Calculations on amorphous Si34Ga20Te30Se16 with r2SCAN+rVV10 (remark: a learned potential made the glass) yield a mean Born charge (Ga) of 2.04 e, a mean Born charge (Se) of -1.74 e, a mean Born charge (Si) of 0.77 e and a mean Born charge (Te) of -1.34 e.
Calculations on amorphous (SiO₂)₀.₈₂₄(Al₂O₃)₀.₁₇₆ with r2SCAN+rVV10 (remark: a learned potential made the glass) yield a mean Born charge (Al) of 2.65 e, a mean Born charge (O) of -1.63 e and a mean Born charge (Si) of 3.18 e.
With r2SCAN+rVV10, we obtain for amorphous Se₇₅Ge₂₅ (remark: a learned potential made the glass) a mean Born charge (Ge) of 2.39 e and a mean Born charge (Se) of -0.80 e.
Calculations on amorphous Si₀.₇₆Al₀.₂₄O₀.₆₃N₀.₈₃ with r2SCAN+rVV10 (remark: a learned potential made the glass) yield a mean Born charge (Al) of 2.81 e, a mean Born charge (N) of -2.28 e, a mean Born charge (O) of -1.93 e and a mean Born charge (Si) of 3.20 e.
With r2SCAN+rVV10, we obtain for amorphous ZnO–Al₂O₃–In₂O₃ (88.9 mol% ZnO, 8.3 mol% Al₂O₃, 2.8 mol% In₂O₃) (remark: a learned potential made the glass) a mean Born charge (Al) of 2.64 e, a mean Born charge (In) of 3.06 e, a mean Born charge (O) of -2.01 e and a mean Born charge (Zn) of 2.08 e.
With r2SCAN+rVV10, we obtain for amorphous Ta71Ti23Ba6 oxide (remark: a learned potential made the glass) a mean Born charge (Ba) of 2.98 e, a mean Born charge (O) of -2.50 e, a mean Born charge (Ta) of 6.25 e and a mean Born charge (Ti) of 4.94 e.
Calculations on amorphous SnO₂–In₂O₃–Ga₂O₃ (77.3 mol% SnO₂, 14.7 mol% In₂O₃, 8 mol% Ga₂O₃) with r2SCAN+rVV10 (remark: a learned potential made the glass) yield a mean Born charge (Ga) of 3.10 e, a mean Born charge (In) of 3.34 e, a mean Born charge (O) of -2.07 e and a mean Born charge (Sn) of 4.07 e.
With r2SCAN+rVV10, we obtain for amorphous As₄₉Te₅₁ (at.%) (remark: a learned potential made the glass) a mean Born charge (As) of 0.69 e and a mean Born charge (Te) of -0.66 e.